{"compound": "MoWVSi6", "space_group": "Fmm2, orthorhombic", "method": "PBEsol+DMFT", "γ_el [mJ/(mol K²)]": 8.109}
{"compound": "Ru3Ta", "space_group": "Pm-3m, cubic", "system": "in the VRu3 lattice", "method": "PBEsol+DMFT", "γ_el [mJ/(mol K²)]": 10.260}
{"compound": "In2AlPdPt2Zr3", "space_group": "Amm2, orthorhombic", "method": "PBEsol+DMFT", "γ_el [mJ/(mol K²)]": 5.706}
{"compound": "Co2Cu2Al3", "space_group": "C2/m, monoclinic", "method": "PBEsol+DMFT", "γ_el [mJ/(mol K²)]": 14.007}
{"compound": "NbTe3", "space_group": "Cmcm, orthorhombic", "system": "two-dimensional structure, 1L", "method": "PBEsol+DMFT", "γ_el [mJ/(mol K²)]": 5.488}
{"compound": "CaCuBr6", "space_group": "R-3", "method": "PBEsol+DMFT", "γ_el [mJ/(mol K²)]": 18.992}
{"compound": "Al2Ru", "space_group": "Fm-3m, cubic", "system": "in the PtAl2 lattice", "method": "PBEsol+DMFT", "γ_el [mJ/(mol K²)]": 3.480}
{"compound": "AlNi2Ti", "space_group": "I4/mmm, tetragonal", "experimental value": "AlNi2Ti (Heusler, Fm-3m): Sommerfeld coefficient 13.368 mJ/(mol K²)", "method": "PBEsol+DMFT", "γ_el [mJ/(mol K²)]": 10.092}
{"compound": "NiSbO4", "space_group": "I41md", "system": "on the lattice of NiPO4", "method": "PBEsol+DMFT", "γ_el [mJ/(mol K²)]": 21.042}
{"compound": "niobium ditelluride (NbTe2)", "space_group": "Cm, monoclinic", "experimental value": "NbTe2 (C2/m): Sommerfeld coefficient 3 mJ/(mol K²)", "method": "PBEsol+DMFT", "γ_el [mJ/(mol K²)]": 8.613}
{"compound": "Sn4AgRh2", "space_group": "R-3m, rhombohedral", "method": "PBEsol+DMFT", "γ_el [mJ/(mol K²)]": 7.021}
{"compound": "NiNbSi", "space_group": "Imma, orthorhombic", "method": "PBEsol+DMFT", "γ_el [mJ/(mol K²)]": 5.403}
{"compound": "Mg3HfNi4", "space_group": "P4/mmm", "method": "PBEsol+DMFT", "γ_el [mJ/(mol K²)]": 14.416}
{"compound": "manganese tetraboride (MnB4)", "system": "thin (010)-oriented layer, t ≈ 11 Å, outermost B atoms replaced with Al", "method": "PBEsol+DMFT", "γ_el [mJ/(mol K²)]": 6.720}
{"compound": "NbW3Se8", "space_group": "P-6m2, hexagonal", "method": "PBEsol+DMFT", "γ_el [mJ/(mol K²)]": 8.17}
{"compound": "Ni6CoHf2(001) surface", "space_group": "C2/m, monoclinic", "system": "11.9 Å thick film", "method": "PBEsol+DMFT", "γ_el [mJ/(mol K²)]": 42.597}
{"compound": "GaFe", "space_group": "Pm-3m, cubic", "method": "PBEsol+DMFT", "γ_el [mJ/(mol K²)]": 17.882}
{"compound": "NiAl", "space_group": "Pmmn", "method": "PBEsol+DMFT", "γ_el [mJ/(mol K²)]": 3.164}
{"compound": "Ga3Fe4Ge", "space_group": "P4/mmm, tetragonal", "method": "PBEsol+DMFT", "γ_el [mJ/(mol K²)]": 46.432}
{"compound": "Co2PtNi", "space_group": "Amm2", "method": "PBEsol+DMFT", "γ_el [mJ/(mol K²)]": 81.44}
{"compound": "NiSi2", "space_group": "C2/m", "method": "PBEsol+DMFT", "γ_el [mJ/(mol K²)]": 2.337}
{"compound": "Ni2HfTe3", "space_group": "C2/m, monoclinic", "method": "PBEsol+DMFT", "γ_el [mJ/(mol K²)]": 17.724}
{"compound": "CuNi2Ru2", "space_group": "P-3m1, trigonal", "method": "PBEsol+DMFT", "γ_el [mJ/(mol K²)]": 20.830}
{"compound": "NiMoP", "space_group": "Pnma, orthorhombic", "method": "PBEsol+DMFT", "γ_el [mJ/(mol K²)]": 6.432}
{"compound": "InMoO4", "space_group": "I4_1md, tetragonal", "method": "PBEsol+DMFT", "γ_el [mJ/(mol K²)]": 14.880}
{"compound": "MoCsBr6", "space_group": "R-3m, rhombohedral", "method": "PBEsol+DMFT", "γ_el [mJ/(mol K²)]": 57.136}
{"compound": "L12 Pd3Pt", "method": "PBEsol+DMFT", "γ_el [mJ/(mol K²)]": 16.608}
{"compound": "W2Cr3N5", "space_group": "P-6m2", "method": "PBEsol+DMFT", "γ_el [mJ/(mol K²)]": 38.43}
{"compound": "Sn2PtNiLa", "space_group": "P4/nmm, tetragonal", "method": "PBEsol+DMFT", "γ_el [mJ/(mol K²)]": 6.800}
{"compound": "CrTi2", "space_group": "I4/mmm, tetragonal", "method": "PBEsol+DMFT", "γ_el [mJ/(mol K²)]": 15.375}
{"compound": "LaTiSi3", "space_group": "P63/mmc", "method": "PBEsol+DMFT", "γ_el [mJ/(mol K²)]": 3.050}
{"compound": "zinc-blende cobalt mononitride (CoN)", "method": "PBEsol+DMFT", "γ_el [mJ/(mol K²)]": 5.204}